Simulation summary

According to PBE0, a complex of the H interstitial and a vacancy on the O sublattice in hexagonal lanthanum oxide (#164) has an Eb (isolated defects minus complex) for V_O^{2+} + H_i^{+} ⇌ (V_O–H_i)^{3+} of -0.33 eV and an Eb (isolated defects minus complex) for V_O^{2-} + H_i^{-} ⇌ (V_O–H_i)^{3-} of 0.22 eV.